Simulation summary

1. tetragonal Fe$_2$NiPt (P4/mmm): PBEsol magnetic moment 6.46 μB/formula unit
2. trigonal Rh$_2$CuBe$_3$ (P$\bar{3}$m1): r²SCAN magnetic moment 0.00 μB/formula unit
3. hexagonal PaMo$_3$O$_{10}$ (P6mm): r²SCAN+U magnetic moment 3.00 μB/formula unit
4. cubic La$_3$GaN (Pm$\bar{3}$m): r²SCAN+rVV10 magnetic moment 0.00 μB/formula unit